DFT results

DFT (r2SCAN) gives ordered In<sub>0.6</sub>Al<sub>0.4</sub>P<sub>0.2</sub>Sb<sub>0.8</sub> (R3m) (+2% (0001) biaxial strain) a V/N of 31.8 Å^3/atom.
DFT (r2SCAN) predicts that the (001) surface of VRh (P4/mmm) (top layer a half layer of Rh, then V) has a specific surface energy of 2.79 J m-2.